Computed values

With HSE06+D3, we obtain for In3P3Se4S8 (No. 5) a unit cell volume (36 atoms) of 871.2 Å³. Calculations on VCsO2Se (No. 36) with GGA-PBE yield a cell volume V (Z = 4) of 646.8 Å³. With DFT-LDA, we obtain for dicalcium silicide (Ca2Si) (No. 225) a unit cell volume (Z = 4) of 343.7 Å³. Calculations on MgCrO4·5H2O (No. 2) with r2SCAN+rVV10 yield a unit-cell volume of 368.8 Å³ and a number of formula units Z of 2. Calculations on K2LaBiSe4 (P2/m) with GGA-PBEsol yield a unit cell volume of 244.9 Å³ and a number of atoms in the cell of 8. Calculations on Ti5TaCo4 (P4/mmm) with r²SCAN yield a unit cell volume (Z = 1) of 142.0 Å³ and a volume per atom of 14.20 Å³. With PET-OMat-S (machine-learned potential), we obtain for TaNb11 (No. 65) a volume of the unit cell (24 atoms) of 439.0 Å³. With r²SCAN, we obtain for ZrHf2Ca3O9 (No. 65) a unit cell volume (Z = 2) of 412.2 Å³. With PBE+U, we obtain for GdGaBi2 (I-42d) a unit cell volume of 913.6 Å³ and a number of formula units Z of 8. With PET-OMat-S (machine-learned potential), we obtain for CsCl-type HfCo a cell volume V of 31.49 Å³ and a number of atoms in the cell of 2. Calculations on Rh2SrSe4 (No. 174) with r²SCAN yield a unit cell volume (21 atoms) of 443.5 Å³ and a volume per atom of 21.12 Å³. With r2SCAN+rVV10, we obtain for TaSCl (P31m) a unit cell volume (Z = 3) of 183.3 Å³ and a volume per atom of 20.37 Å³. Calculations on Ru3SnC (Pm-3m) with r²SCAN yield a cell volume of 67.52 Å³ and a number of formula units Z of 1. Calculations on Cd5ZnTe6 (P3m1) with BEEF-vdW yield a unit cell volume of 433.1 Å³, a number of formula units Z of 1 and a volume per atom of 36.09 Å³. With r²SCAN, we obtain for BeMn2Si3 (No. 99) a volume of the unit cell of 63.24 Å³ and a number of atoms in the cell of 6. Calculations on Sm2Mn6Fe11C3 (R-3m) with GGA-PBE yield a volume of the unit cell (hexagonal axes, Z = 3) of 811.1 Å³.